Simulation summary

r²SCAN+rVV10 run on ScPSe2S2 (space group P-1) finished: theoretical VBM–CBM gap = 1.5 eV
HSE06 hybrid DFT run on ScPuF6 (space group Fm-3m) finished: theoretical VBM–CBM gap = 4.0 eV